DFT results

hexagonal Rh2Te3 (rhodium telluride) [No. 182]
functional: r2SCAN
magnetic moment per atom: 0.0 μB/atom

Na2MnSnS4 [I-4]
functional: r2SCAN
magnetic moment per atom: 0.0 μB/atom

danburite (B2CaO8Si2)
functional: PBE0
magnetic moment per atom: 0.0 μB/atom

rhombohedral CaF2La2S3 [No. 166]
functional: r2SCAN
magnetic moment per atom: 0.0 μB/atom

trigonal ordered Rb0.5Na2.5Bi [No. 156]
functional: r2SCAN+rVV10
magnetic moment per atom: 0.0 μB/atom

cubic Mn-Ta-Ga compound Mn2TaGa [No. 225]
functional: r2SCAN
magnetic moment per atom: 1.3 μB/atom

tetragonal Ti-Au-Al compound Ti2Au2Al [No. 139]
functional: PBEsol
magnetic moment per atom: 0.0 μB/atom

cubic MnS2 (manganese sulfide) [No. 227]
functional: r2SCAN+rVV10
remark: the magnetic order is undecided
magnetic moment per atom: 1.0 μB/atom

cubic U4Ru7As6 (uranium ruthenium arsenide) [No. 229]
functional: r2SCAN
magnetic moment per atom: 0.0 μB/atom

tetragonal Li-In-Sn compound Li2InSn2 [No. 139]
functional: r2SCAN
magnetic moment per atom: 0.0 μB/atom

monoclinic Tl2Sr3Pb2F12 (thallium strontium lead fluoride) [No. 12]
functional: PBEsol
magnetic moment per atom: 0.0 μB/atom

tetragonal CsCuZnSe2 (cesium copper zinc selenide) [No. 119]
functional: HSE06
magnetic moment per atom: 0.0 μB/atom

trigonal Li3S2 (lithium sulfide) [No. 164]
functional: r2SCAN
magnetic moment per atom: 0.0 μB/atom

hexagonal Tl3TcO5 (thallium technetium oxide) [No. 186]
functional: r2SCAN
magnetic moment per atom: 0.0 μB/atom

orthorhombic BNaO7P2 [No. 54]
functional: r2SCAN+rVV10
magnetic moment per atom: 0.0 μB/atom

tetragonal Mn2As (manganese arsenide) [No. 129]
functional: r2SCAN+rVV10
magnetic moment per atom: 0.3 μB/atom

BeAl2Se4 [R3m]
functional: HSEsol
magnetic moment per atom: 0.0 μB/atom

monoclinic Cu2In2S6Si [No. 9]
functional: HSE06
magnetic moment per atom: 0.0 μB/atom

monoclinic Br2I2Nb2O3 [No. 5]
functional: r2SCAN+rVV10
magnetic moment per atom: 0.0 μB/atom

hexagonal ErOsSi (erbium osmium silicide) [No. 189]
functional: r2SCAN
remark: 4f moments left out
magnetic moment per atom: 0.0 μB/atom

hexagonal B2Bi2Ca5Pd9 [No. 187]
functional: r2SCAN
magnetic moment per atom: 0.0 μB/atom

cubic ordered K0.25Na0.75Cl [No. 221]
functional: r2SCAN+rVV10
magnetic moment per atom: 0.0 μB/atom

hexagonal Ba-Sr-Ir-Pt compound Ba3SrIrPt3 [No. 194]
functional: r2SCAN+rVV10
magnetic moment per atom: 0.0 μB/atom

rhombohedral NaLiNb2O6 (sodium lithium niobium oxide) [No. 146]
functional: r2SCAN
magnetic moment per atom: 0.0 μB/atom

orthorhombic Ag3Br2I [No. 71]
functional: r2SCAN
magnetic moment per atom: 0.0 μB/atom

orthorhombic La2PdSi3 (lanthanum palladium silicide) [No. 69]
functional: r2SCAN
magnetic moment per atom: 0.0 μB/atom

trigonal Li3CrF6 (lithium chromium fluoride) [No. 163]
functional: r2SCAN+U
remark: the magnetic order is undecided
magnetic moment per atom: 0.3 μB/atom

orthorhombic Co2TaTe2 (cobalt tantalum telluride) [No. 62]
functional: r2SCAN+rVV10
magnetic moment per atom: 0.0 μB/atom

tetragonal Cs-In compound Cs2In3 [No. 139]
functional: r2SCAN
magnetic moment per atom: 0.0 μB/atom

α-Sb2Te3
functional: r2SCAN+rVV10
magnetic moment per atom: 0.0 μB/atom

ScThB2N2 [Amm2]
functional: r2SCAN
magnetic moment per atom: 0.0 μB/atom

tetragonal Cu2WTe4 (copper tungsten telluride) [No. 121]
functional: PBE
magnetic moment per atom: 0.0 μB/atom